Calculations on LiZrRhPb in F-43m, #216 with r2SCAN yield a conventional cell volume (16 atoms) of 295.8 Å³.
Calculations on Ti2Fe3P in P63/mmc with r2SCAN yield a cell volume V of 152.0 Å³ and a number of atoms in the cell of 12.
With r2SCAN, we obtain for HgMo3Se3 in P63/m a unit-cell volume of 352.0 Å³, a number of atoms in the cell of 14 and a volume per atom of 25.14 Å³.
With BEEF-vdW, we obtain for LiIrO2 in R-3m, #166 a unit cell volume (hexagonal axes) of 122.1 Å³, a number of atoms in the cell of 12 and a volume per atom of 10.18 Å³.
Calculations on Y2Ir2Cu in Immm, #71 with HSE06 yield a unit cell volume (10 atoms) of 195.2 Å³.
Calculations on TiO2 in Pnma, #62 with GFN1-xTB (tight binding) (remark: doubtful: it relaxed to a cell whose proportions differ from the given one's by over 8%) yield a conventional cell volume (Z = 4) of 178.1 Å³.
Calculations on Ba2NaAgCu2O4 in P-1 with PBE yield a conventional cell volume of 189.0 Å³, a number of formula units Z of 1 and a volume per atom of 18.90 Å³.
With r2SCAN, we obtain for Ni2SiS4 in Fd-3m, #227 a unit-cell volume of 915.6 Å³ and a number of formula units Z of 8.